Q: What does MACE-MPA-0 (machine-learned potential) give for Tl$_3$Cl$_2$I [P-6m2]?
A: The unit cell volume is 230.3 Å³, the number of formula units Z is 1 and the volume per atom is 38.39 Å³.

Task: estimate the GGA-PBEsol result for NaBiZr2O6 [P4mm].
Answer: volume of the unit cell (Z = 1) 142.2 Å³

Q: What does r²SCAN give for Ta$_6$V$_7$ [R-3m]?
A: The unit cell volume (hexagonal axes) is 607.7 Å³ and the number of formula units Z is 3.

Q: What does r²SCAN+U give for V$_2$O$_5$ [Fdd2]?
A: The cell volume V (Z = 8) is 1020 Å³.

Task: estimate the GGA-PBEsol result for Sr$_4$Au$_4$As$_3$P [Imm2].
Answer: conventional cell volume 597.3 Å³, number of formula units Z 2 and volume per atom 24.89 Å³

Q: What does optB88-vdW give for Ga$_2$AlN$_3$ [I-4m2]?
A: The cell volume V (Z = 2) is 137.7 Å³.

Task: estimate the GGA-PBEsol result for rock-salt LaN [Fm-3m].
Answer: cell volume (Z = 4) 144.8 Å³

Q: What does PBEsol+D3(BJ) give for P2TeSeS [C2/m] (remark: doubtful: it relaxed to a cell whose proportions differ from the given one's by over 8%)?
A: The volume of the conventional unit cell is 399.4 Å³, the number of formula units Z is 4 and the volume per atom is 19.97 Å³.

Q: What does r²SCAN give for Ca$_2$LaAl$_9$ [R-3m]?
A: The cell volume (hexagonal axes, 36 atoms) is 737.3 Å³.

Q: What does r²SCAN+rVV10 give for Na$_3$CdBiO [Cmcm]?
A: The volume of the unit cell (24 atoms) is 520.3 Å³.

Q: What does DFT-LDA give for Ta2N [P-31m]?
A: The unit cell volume (9 atoms) is 115.5 Å³ and the volume per atom is 12.83 Å³.

Q: What does r²SCAN give for Ba$_2$Cu$_2$AlF$_{12}$ [P-1]?
A: The volume of the unit cell is 219.3 Å³ and the number of formula units Z is 1.

Q: What does r²SCAN give for Ni$_6$B$_2$P [P-62m]?
A: The unit cell volume is 84.96 Å³, the number of atoms in the cell is 9 and the volume per atom is 9.440 Å³.

Q: What does GGA-PBEsol give for Ba$_3$Al$_2$Ge$_3$ [Cmcm]?
A: The unit cell volume (Z = 4) is 881.9 Å³.

Q: What does r²SCAN give for KCuH2 [Fddd]?
A: The volume of the conventional unit cell is 1012 Å³, the number of formula units Z is 16 and the volume per atom is 15.82 Å³.

Task: estimate the GGA-PBEsol result for GeSi$_3$ [C2/m].
Answer: volume of the conventional unit cell 330.3 Å³, number of formula units Z 4 and volume per atom 20.64 Å³

Q: What does r²SCAN give for Ba$_2$SrAg$_3$ [P4/mmm]?
A: The unit cell volume is 194.9 Å³ and the number of atoms in the cell is 6.

Task: estimate the MACE-MPA-0 (machine-learned potential) result for Ag$_3$In$_4$Sn [Pm].
Answer: volume of the unit cell 189.0 Å³, number of atoms in the cell 8 and volume per atom 23.62 Å³

Task: estimate the r²SCAN result for BiGeSbO$_6$ [P312].
Answer: unit cell volume 114.8 Å³, number of atoms in the cell 9 and volume per atom 12.75 Å³

Q: What does r²SCAN give for InGaAl2Bi3As [Pmm2]?
A: The unit cell volume (Z = 1) is 248.1 Å³ and the volume per atom is 31.01 Å³.

Task: estimate the PET-OMat-S (machine-learned potential) result for Mo$_2$W$_6$Cr [Immm].
Answer: cell volume V (Z = 2) 281.1 Å³

Q: What does r²SCAN give for Pt$_6$MgAl [Fm-3m]?
A: The unit-cell volume (32 atoms) is 477.0 Å³.

Q: What does r²SCAN give for LiMnP [Pnma]?
A: The volume of the conventional unit cell is 183.2 Å³ and the number of atoms in the cell is 12.

Task: estimate the r²SCAN result for MoSb$_2$O$_8$ [P2/c].
Answer: conventional cell volume (22 atoms) 335.1 Å³

Q: What does r²SCAN give for cubic BaZrO$_3$ [Pm-3m]?
A: The unit-cell volume (Z = 1) is 74.35 Å³.

Q: What does PET-MAD-S 1.6 (machine-learned potential) give for RbAgC$_2$N$_2$ [R-3m]?
A: The unit-cell volume (hexagonal axes, 18 atoms) is 485.4 Å³.

Q: What does GGA-PBEsol give for ZrTi5N6 [C2/m]?
A: The volume of the unit cell is 234.0 Å³ and the number of atoms in the cell is 24.

Task: estimate the r²SCAN result for CdMgO2 [R-3m].
Answer: cell volume V (hexagonal axes) 134.1 Å³, number of formula units Z 3 and volume per atom 11.18 Å³

Task: estimate the revPBE result for MgZrO3 [Pm-3m].
Answer: volume of the conventional unit cell (5 atoms) 69.68 Å³

Task: estimate the GGA-PBEsol result for AlBN$_2$ [Cm].
Answer: unit-cell volume 71.92 Å³ and number of formula units Z 2

Q: What does GGA-PBEsol give for β-quartz GeO$_2$?
A: The cell volume V (Z = 3) is 148.0 Å³.

Q: What does GGA-PBE give for MnP-type RhSb?
A: The volume of the conventional unit cell is 152.0 Å³, the number of atoms in the cell is 8 and the volume per atom is 19.00 Å³.